r2SCAN shifted to the HSE06 gap run on monoclinic Ag3CuF6 (P2_1/c) finished: computed energy difference ΔE (absorption onset minus band gap) = 0.04 eV, absorption threshold for vertical transitions at α = 10 μm⁻¹ = 1.66 eV, direct-transition absorption coefficient α(589 nm) = 62 per μm, ideal solar cell efficiency for a 0.5 μm thick absorber with direct absorption only = 29.1 %
r2SCAN+rVV10 shifted to the HSE06 gap run on monoclinic LaPuNIBr2 (C2/m) finished: computed energy difference ΔE (absorption onset minus band gap) = 0.00 eV, absorption threshold for vertical transitions at α = 10 μm⁻¹ = 2.96 eV, direct-transition absorption coefficient α(589 nm) = 0.00 per μm, ideal solar cell efficiency for a 0.5 μm thick absorber with direct absorption only = 12.6 %
r2SCAN shifted to the HSE06 gap with spin–orbit coupling run on Sb2TeS2 (R3m) finished: computed energy difference ΔE (absorption onset minus band gap) = 0.02 eV, absorption threshold for vertical transitions at α = 10 μm⁻¹ = 1.26 eV, direct-transition absorption coefficient α(589 nm) = 58 per μm, ideal solar cell efficiency for a 0.5 μm thick absorber with direct absorption only = 23.5 %
r2SCAN+rVV10 shifted to the HSE06 gap run on monoclinic Na2LaBiS4 (P2/m) finished: computed energy difference ΔE (absorption onset minus band gap) = 0.44 eV, absorption threshold for vertical transitions at α = 10 μm⁻¹ = 3.63 eV, direct-transition absorption coefficient α(589 nm) = 0.00 per μm, ideal solar cell efficiency for a 0.5 μm thick absorber with direct absorption only = 4.2 %
r2SCAN+rVV10 shifted to the HSE06 gap run on monoclinic C4H6S4 (P2_1/c) finished: computed energy difference ΔE (absorption onset minus band gap) = 0.16 eV, absorption threshold for vertical transitions at α = 10 μm⁻¹ = 2.21 eV, direct-transition absorption coefficient α(589 nm) = 4.1 per μm, ideal solar cell efficiency for a 0.5 μm thick absorber with direct absorption only = 20.8 %
r2SCAN+U shifted to the HSE06 gap run on triclinic Co3(P2O7)2 (P-1) finished: computed energy difference ΔE (absorption onset minus band gap) = 0.01 eV, absorption threshold for vertical transitions at α = 10 μm⁻¹ = 2.15 eV, ideal solar cell efficiency for a 0.5 μm thick absorber with direct absorption only = 24.9 %
r2SCAN+U+rVV10 shifted to the HSE06 gap run on triclinic C12H14MnN4O14 (P-1) finished: computed energy difference ΔE (absorption onset minus band gap) = 0.02 eV, absorption threshold for vertical transitions at α = 10 μm⁻¹ = 1.62 eV, direct-transition absorption coefficient α(589 nm) = 11 per μm, ideal solar cell efficiency for a 0.5 μm thick absorber with direct absorption only = 23.7 %
r2SCAN+rVV10 shifted to the HSE06 gap run on C12H11BrO4 (P-1) finished: computed energy difference ΔE (absorption onset minus band gap) = 0.00 eV, absorption threshold for vertical transitions at α = 10 μm⁻¹ = 2.82 eV, direct-transition absorption coefficient α(589 nm) = 0.00 per μm, ideal solar cell efficiency for a 0.5 μm thick absorber with direct absorption only = 7.3 %
r2SCAN+U+rVV10 shifted to the HSE06 gap run on Cs2TiI4 (Fmmm) finished: computed energy difference ΔE (absorption onset minus band gap) = 1.06 eV, absorption threshold for vertical transitions at α = 10 μm⁻¹ = 4.26 eV, direct-transition absorption coefficient α(589 nm) = 0.00 per μm, ideal solar cell efficiency for a 0.5 μm thick absorber with direct absorption only = 2.1 %
r2SCAN+rVV10 shifted to the HSE06 gap run on monoclinic CsMgPdCl6 (C2) finished: computed energy difference ΔE (absorption onset minus band gap) = 0.07 eV, absorption threshold for vertical transitions at α = 10 μm⁻¹ = 3.07 eV, direct-transition absorption coefficient α(589 nm) = 0.15 per μm, ideal solar cell efficiency for a 0.5 μm thick absorber with direct absorption only = 7.8 %
r2SCAN+rVV10 shifted to the HSE06 gap run on SrAg2SiSe3S (P1) finished: computed energy difference ΔE (absorption onset minus band gap) = 1.36 eV, absorption threshold for vertical transitions at α = 10 μm⁻¹ = 3.17 eV, direct-transition absorption coefficient α(589 nm) = 0.28 per μm, ideal solar cell efficiency for a 0.5 μm thick absorber with direct absorption only = 7.3 %
r2SCAN+rVV10 shifted to the HSE06 gap run on orthorhombic TaMoS4 (Cmm2) finished: computed energy difference ΔE (absorption onset minus band gap) = 0.20 eV, absorption threshold for vertical transitions at α = 10 μm⁻¹ = 0.75 eV, direct-transition absorption coefficient α(589 nm) = 2.0 per μm, ideal solar cell efficiency for a 0.5 μm thick absorber with direct absorption only = 14.7 %
r2SCAN+U+rVV10 shifted to the HSE06 gap run on trigonal CsCrVCl6 (P312) finished: computed energy difference ΔE (absorption onset minus band gap) = 0.03 eV, absorption threshold for vertical transitions at α = 10 μm⁻¹ = 2.08 eV, direct-transition absorption coefficient α(589 nm) = 17 per μm, ideal solar cell efficiency for a 0.5 μm thick absorber with direct absorption only = 8.0 %
r2SCAN+rVV10 shifted to the HSE06 gap run on monoclinic Na3TlPa2Se6 (C2/m) finished: computed energy difference ΔE (absorption onset minus band gap) = 0.47 eV, absorption threshold for vertical transitions at α = 10 μm⁻¹ = 3.52 eV, direct-transition absorption coefficient α(589 nm) = 1.8 per μm, ideal solar cell efficiency for a 0.5 μm thick absorber with direct absorption only = 14.9 %
r2SCAN+rVV10 shifted to the HSE06 gap run on hexagonal Cs4K2SbAs (P-6m2) finished: computed energy difference ΔE (absorption onset minus band gap) = 0.38 eV, absorption threshold for vertical transitions at α = 10 μm⁻¹ = 1.69 eV, direct-transition absorption coefficient α(589 nm) = 49 per μm, ideal solar cell efficiency for a 0.5 μm thick absorber with direct absorption only = 17.7 %
r2SCAN+rVV10 shifted to the HSE06 gap run on rhombohedral Ba4CaTe5 (R-3m) finished: computed energy difference ΔE (absorption onset minus band gap) = 0.55 eV, absorption threshold for vertical transitions at α = 10 μm⁻¹ = 2.89 eV, direct-transition absorption coefficient α(589 nm) = 0.00 per μm, ideal solar cell efficiency for a 0.5 μm thick absorber with direct absorption only = 6.0 %
r2SCAN+rVV10 shifted to the HSE06 gap run on monoclinic CaAu2GeSe2S2 (C2) finished: computed energy difference ΔE (absorption onset minus band gap) = 0.97 eV, absorption threshold for vertical transitions at α = 10 μm⁻¹ = 3.10 eV, direct-transition absorption coefficient α(589 nm) = 0.35 per μm, ideal solar cell efficiency for a 0.5 μm thick absorber with direct absorption only = 10.1 %
r2SCAN shifted to the HSE06 gap run on NaMgP (P4/nmm) finished: computed energy difference ΔE (absorption onset minus band gap) = 0.01 eV, absorption threshold for vertical transitions at α = 10 μm⁻¹ = 3.39 eV, direct-transition absorption coefficient α(589 nm) = 0.00 per μm, ideal solar cell efficiency for a 0.5 μm thick absorber with direct absorption only = 13.2 %
r2SCAN+U shifted to the HSE06 gap run on orthorhombic MgW2O6 (Pmn2_1) finished: computed energy difference ΔE (absorption onset minus band gap) = 0.37 eV, direct-transition absorption coefficient α(589 nm) = 16 per μm, ideal solar cell efficiency for a 0.5 μm thick absorber with direct absorption only = 8.7 %
r2SCAN+U shifted to the HSE06 gap run on AlTaW2O8 (P2/c) finished: computed energy difference ΔE (absorption onset minus band gap) = 0.21 eV, absorption threshold for vertical transitions at α = 10 μm⁻¹ = 2.33 eV, direct-transition absorption coefficient α(589 nm) = 2.4 per μm, ideal solar cell efficiency for a 0.5 μm thick absorber with direct absorption only = 27.4 %
r2SCAN+U+rVV10 shifted to the HSE06 gap run on CoMnO4 (Pmc21) finished: computed energy difference ΔE (absorption onset minus band gap) = 0.32 eV, absorption threshold for vertical transitions at α = 10 μm⁻¹ = 3.08 eV, direct-transition absorption coefficient α(589 nm) = 0.00 per μm, ideal solar cell efficiency for a 0.5 μm thick absorber with direct absorption only = 7.5 %
r2SCAN shifted to the HSE06 gap run on triclinic potassium plumbite (P-1) finished: computed energy difference ΔE (absorption onset minus band gap) = 0.39 eV, absorption threshold for vertical transitions at α = 10 μm⁻¹ = 3.41 eV, direct-transition absorption coefficient α(589 nm) = 0.00 per μm, ideal solar cell efficiency for a 0.5 μm thick absorber with direct absorption only = 3.4 %
r2SCAN shifted to the HSE06 gap run on monoclinic AuGaS2 (Cc) finished: computed energy difference ΔE (absorption onset minus band gap) = 0.69 eV, absorption threshold for vertical transitions at α = 10 μm⁻¹ = 3.28 eV, direct-transition absorption coefficient α(589 nm) = 0.00 per μm, ideal solar cell efficiency for a 0.5 μm thick absorber with direct absorption only = 5.3 %
r2SCAN+rVV10 shifted to the HSE06 gap run on trigonal Cm2TeS2 (P-3m1) finished: computed energy difference ΔE (absorption onset minus band gap) = 0.31 eV, absorption threshold for vertical transitions at α = 10 μm⁻¹ = 2.98 eV, direct-transition absorption coefficient α(589 nm) = 0.00 per μm, ideal solar cell efficiency for a 0.5 μm thick absorber with direct absorption only = 8.4 %
r2SCAN shifted to the HSE06 gap run on monoclinic TlNpGeO5 (C2/c) finished: computed energy difference ΔE (absorption onset minus band gap) = 0.06 eV, absorption threshold for vertical transitions at α = 10 μm⁻¹ = 4.23 eV, direct-transition absorption coefficient α(589 nm) = 0.00 per μm, ideal solar cell efficiency for a 0.5 μm thick absorber with direct absorption only = 8.8 %
r2SCAN+U+rVV10 shifted to the HSE06 gap run on monoclinic molybdenum pentafluoride (C2/m) finished: computed energy difference ΔE (absorption onset minus band gap) = 1.46 eV, absorption threshold for vertical transitions at α = 10 μm⁻¹ = 4.02 eV, direct-transition absorption coefficient α(589 nm) = 0.00 per μm, ideal solar cell efficiency for a 0.5 μm thick absorber with direct absorption only = 2.5 %
r2SCAN+rVV10 shifted to the HSE06 gap run on orthorhombic Sr3ScAs3 (Pnma) finished: computed energy difference ΔE (absorption onset minus band gap) = 0.18 eV, absorption threshold for vertical transitions at α = 10 μm⁻¹ = 2.25 eV, direct-transition absorption coefficient α(589 nm) = 3.3 per μm, ideal solar cell efficiency for a 0.5 μm thick absorber with direct absorption only = 19.9 %
r2SCAN+rVV10 shifted to the HSE06 gap run on monoclinic InPuSn2Br8 (P2/m) finished: computed energy difference ΔE (absorption onset minus band gap) = 0.46 eV, absorption threshold for vertical transitions at α = 10 μm⁻¹ = 3.91 eV, direct-transition absorption coefficient α(589 nm) = 0.036 per μm, ideal solar cell efficiency for a 0.5 μm thick absorber with direct absorption only = 9.9 %
r2SCAN+rVV10 shifted to the HSE06 gap run on RbLiPaSe3 (Cmcm) finished: computed energy difference ΔE (absorption onset minus band gap) = 0.23 eV, absorption threshold for vertical transitions at α = 10 μm⁻¹ = 4.50 eV, direct-transition absorption coefficient α(589 nm) = 0.00 per μm, ideal solar cell efficiency for a 0.5 μm thick absorber with direct absorption only = 8.9 %
r2SCAN shifted to the HSE06 gap run on tetragonal CaCe2PN5 (I4/mcm) finished: computed energy difference ΔE (absorption onset minus band gap) = 0.38 eV, absorption threshold for vertical transitions at α = 10 μm⁻¹ = 2.02 eV, direct-transition absorption coefficient α(589 nm) = 15 per μm, ideal solar cell efficiency for a 0.5 μm thick absorber with direct absorption only = 19.9 %
r2SCAN+U shifted to the HSE06 gap run on triclinic Li2V3O6 (P1) finished: computed energy difference ΔE (absorption onset minus band gap) = 0.04 eV, absorption threshold for vertical transitions at α = 10 μm⁻¹ = 2.11 eV, ideal solar cell efficiency for a 0.5 μm thick absorber with direct absorption only = 20.3 %
r2SCAN+rVV10 shifted to the HSE06 gap run on CsCuBr3 (C2221) finished: computed energy difference ΔE (absorption onset minus band gap) = 0.03 eV, absorption threshold for vertical transitions at α = 10 μm⁻¹ = 1.93 eV, direct-transition absorption coefficient α(589 nm) = 38 per μm, ideal solar cell efficiency for a 0.5 μm thick absorber with direct absorption only = 26.2 %